DFT (r2SCAN) run on Cu₂(AsO₄)Cl (No. 11) finished: vibrational free energy at 50 K = 62 meV per atom, vibrational free energy at 100 K = 60 meV per atom, vibrational free energy at 200 K = 49 meV per atom, vibrational free energy at 298 K = 29 meV per atom, vibrational free energy at 600 K = -68 meV per atom, vibrational free energy at 1000 K = -253 meV per atom
r2SCAN+rVV10 run on AgAl₃As₂Te₂ (No. 115) finished: vibrational free energy at 50 K = 34 meV per atom, vibrational free energy at 100 K = 29 meV per atom, vibrational free energy at 298 K = -23 meV per atom, vibrational free energy at 600 K = -160 meV per atom, vibrational free energy at 1000 K = -400 meV per atom
r2SCAN+rVV10 run on Ca5Te4S (Immm) finished: vibrational free energy at 50 K = 25 meV per atom, vibrational free energy at 100 K = 20 meV per atom, vibrational free energy at 200 K = -3 meV per atom, vibrational free energy at 298 K = -38 meV per atom, vibrational free energy at 600 K = -187 meV per atom, vibrational free energy at 1000 K = -444 meV per atom
DFT (r2SCAN) run on MnCoIrSi (F-43m) finished: vibrational free energy at 50 K = 41 meV per atom, vibrational free energy at 100 K = 39 meV per atom, vibrational free energy at 200 K = 26 meV per atom, vibrational free energy at 298 K = 3 meV per atom, vibrational free energy at 600 K = -109 meV per atom, vibrational free energy at 1000 K = -317 meV per atom
DFT (r2SCAN) run on MgIn₂SnO₆ (No. 146) finished: vibrational free energy at 50 K = 66 meV per atom, vibrational free energy at 100 K = 64 meV per atom, vibrational free energy at 200 K = 56 meV per atom, vibrational free energy at 298 K = 41 meV per atom, vibrational free energy at 600 K = -43 meV per atom, vibrational free energy at 1000 K = -210 meV per atom
DFT (r2SCAN) run on ZrFeRhAl (No. 216) finished: vibrational free energy at 50 K = 40 meV per atom, vibrational free energy at 100 K = 38 meV per atom, vibrational free energy at 200 K = 25 meV per atom, vibrational free energy at 298 K = 2 meV per atom, vibrational free energy at 600 K = -110 meV per atom, vibrational free energy at 1000 K = -317 meV per atom
DFT (r2SCAN) run on NaGdGeO4 (Pnma) finished: vibrational free energy at 50 K = 62 meV per atom, vibrational free energy at 100 K = 61 meV per atom, vibrational free energy at 200 K = 50 meV per atom, vibrational free energy at 298 K = 31 meV per atom, vibrational free energy at 600 K = -63 meV per atom, vibrational free energy at 1000 K = -243 meV per atom
DFT (r2SCAN) run on Sr₃MnN₃ (No. 176) finished: vibrational free energy at 50 K = 46 meV per atom, vibrational free energy at 100 K = 44 meV per atom, vibrational free energy at 200 K = 29 meV per atom, vibrational free energy at 298 K = 5 meV per atom, vibrational free energy at 600 K = -109 meV per atom, vibrational free energy at 1000 K = -317 meV per atom